Computed values

When chalcopyrite cadmium germanium phosphide is calculated with LDA, the unit cell volume (Z = 4) is 344.1 Å³ and the volume per atom is 21.51 Å³.
When tetragonal TaRe2Ga (space group P4/mmm) is calculated with WC, the conventional cell volume is 60.80 Å³, the number of formula units Z is 1 and the volume per atom is 15.20 Å³.
When rhombohedral ScYN2 (space group R-3m) is calculated with SCAN, the volume of the unit cell (hexagonal axes) is 311.8 Å³ and the number of atoms in the cell is 24.
When trigonal In3Ga2AlN6 (space group P3m1) is calculated with PBEsol, the conventional cell volume is 158.9 Å³ and the number of formula units Z is 1.
We ran r2SCAN+rVV10 on monoclinic Zn2InBi5 (space group Cm) and found that its cell volume V (16 atoms) is 458.7 Å³.
We ran r²SCAN on triclinic SnPbAuI7 (space group P1) and found that its cell volume is 408.0 Å³ and its number of formula units Z is 1.
We ran r2SCAN+rVV10 on orthorhombic Tl2CdSe2 (space group Pmc2_1) and found that its cell volume is 291.6 Å³ and its number of formula units Z is 2.
When rhombohedral MnMo2O4 (space group R-3m) is calculated with r2SCAN+U, the unit cell volume (hexagonal axes) is 526.3 Å³ and the number of atoms in the cell is 42.
We ran r²SCAN on monoclinic Nb9Fe2Ru (space group C2/m) and found that its unit cell volume (24 atoms) is 389.2 Å³.
We ran r2SCAN+rVV10 on tetragonal Y2Ni2BeGe2 (space group I4/mmm) and found that its unit cell volume (Z = 2) is 233.9 Å³.
When hexagonal Li6CuZn (space group P-6m2) is calculated with PBEsol, the cell volume is 123.3 Å³ and the number of formula units Z is 1.
We ran PBEsol on c-sodium thioantimonate and found that its volume of the conventional unit cell (Z = 2) is 359.9 Å³.